Computed values

TaInS2 (space group P-6m2) | r2SCAN meta-GGA (remark: without LO-TO splitting) | ω_max(Γ): 396 cm⁻¹